Computed values

Ti5Ru4Cu (P4/m), (101) surface, 11.1 Å film by r2SCAN+SOC -> density of states N(E) averaged over approximately E$_{F}$ ± 0.2 eV 0.753 states/eV per atom